VCrMn2Se6 (R3) was studied in r²SCAN, where its states at the Fermi level equals 0.40 per eV per atom.
ordered Ba0.5Sr0.5PtSn2 (Amm2) was studied in r²SCAN, where its states at the Fermi level equals 0.36 per eV per atom.